Simulation summary

Calculations on Fe4Sr4O11 (Cmmm, #65) with r²SCAN yield a unit cell volume (Z = 2) of 458.3 Å³. With PET-OMat-S (machine-learned potential), we obtain for ZrMnCuS4 (Imma, #74) a unit cell volume (28 atoms) of 534.1 Å³. Calculations on hexagonal delafossite copper scandium oxide with GGA-PBEsol yield a unit cell volume (8 atoms) of 100.8 Å³. Calculations on orthorhombic AgCsCl2 with PET-OMat-S (machine-learned potential) yield a unit cell volume (16 atoms) of 504.6 Å³ and a volume per atom of 31.54 Å³. Calculations on PtCoFe2 (Pmmm, #47) with SevenNet-0 (machine-learned potential) yield a unit cell volume (Z = 1) of 49.19 Å³ and a volume per atom of 12.30 Å³. With LDA, we obtain for TaTl2KSe4 (I-42m, #121) a unit cell volume (Z = 2) of 463.8 Å³. With GGA-PBEsol, we obtain for perovskite lanthanum lutetium oxide a unit cell volume (Z = 4) of 288.1 Å³ and a volume per atom of 14.41 Å³. With r²SCAN, we obtain for Al2BeMgO4F2 (Pnma, #62) a unit cell volume of 357.2 Å³ and a number of formula units Z of 4. Calculations on PtNi (P-6m2, #187) with GGA-PBEsol yield a unit cell volume of 26.11 Å³, a number of formula units Z of 1 and a volume per atom of 13.05 Å³. With GGA-PBEsol, we obtain for Ag2V (Immm, #71) (remark: not the ground state; doubtful) a unit cell volume (Z = 2) of 91.99 Å³. With rev-vdW-DF2, we obtain for PtTi4S10 (C2/m, #12) a unit cell volume of 565.4 Å³ and a number of atoms in the cell of 30. With MACE-MPA-0 (machine-learned potential), we obtain for Ga3In3N2As4 (Pm, #6) a unit cell volume of 257.2 Å³ and a number of atoms in the cell of 12. Calculations on Ge2Si5H2 (Cm) with r2SCAN+D4 yield a unit cell volume of 2284 Å³ and a number of formula units Z of 12. With GFN1-xTB (tight binding), we obtain for zinc-blende SnGe a unit cell volume of 226.2 Å³ and a number of formula units Z of 4. With WC, we obtain for YSeH (P63/mmc) a unit cell volume of 97.51 Å³ and a number of formula units Z of 2. With GGA-PBEsol, we obtain for TaLaSrBaO6 (Cm, #8) a unit cell volume (Z = 2) of 307.5 Å³. Calculations on tin(II) telluride (P42/mmc, #131) with r²SCAN yield a unit cell volume (4 atoms) of 148.8 Å³ and a volume per atom of 37.20 Å³. Calculations on CuHgAs (P4/nmm, #129) with r²SCAN yield a unit cell volume of 111.0 Å³ and a number of atoms in the cell of 6. Calculations on ScNi2Al (P63/mmc) with r²SCAN yield a unit cell volume of 113.4 Å³, a number of atoms in the cell of 8 and a volume per atom of 14.17 Å³. With CHGNet 0.3.0 (machine-learned potential), we obtain for Sn2PbTe3 (C2/c) a unit cell volume of 809.4 Å³, a number of atoms in the cell of 24 and a volume per atom of 33.73 Å³. Calculations on PtIr5Hf2 (Pbam, #55) with r²SCAN yield a unit cell volume of 246.6 Å³ and a number of atoms in the cell of 16. With r2SCAN+U, we obtain for Hf2Fe2Ca3SiO12 (I41/acd, #142) a unit cell volume (Z = 8) of 1997 Å³ and a volume per atom of 12.48 Å³. With LAK, we obtain for K5PS4Cl2 (Amm2, #38) a unit cell volume (24 atoms) of 723.8 Å³. With rev-vdW-DF2, we obtain for B1 scandium mononitride a unit cell volume (Z = 4) of 90.73 Å³. With r²SCAN, we obtain for Au2NbTa (Pmma, #51) a unit cell volume of 141.2 Å³ and a number of formula units Z of 2. With LDA, we obtain for gadolinium lithium fluoride (I41/a, #88) a unit cell volume (24 atoms) of 280.6 Å³. With r2SCAN+D3(BJ), we obtain for IrAg2Br6 (R-3, #148) a unit cell volume (hexagonal axes, Z = 3) of 703.3 Å³. Calculations on CuYSrH6 (I4mm, #107) with r2SCANh yield a unit cell volume (18 atoms) of 178.9 Å³. Calculations on SnZrS4 (Imm2, #44) with r2SCAN+rVV10 yield a unit cell volume of 283.9 Å³ and a number of formula units Z of 2. With LDA, we obtain for Zn2Ag2CaBa (P-3m1, #164) a unit cell volume of 139.4 Å³ and a number of formula units Z of 1. Calculations on Li3K5O4 (P-43m, #215) with MACE-MPA-0 (machine-learned potential) yield a unit cell volume of 221.5 Å³ and a number of formula units Z of 1. Calculations on InAl3P3Sb (Pmm2) with r2SCAN+rVV10 yield a unit cell volume of 188.9 Å³ and a number of formula units Z of 1.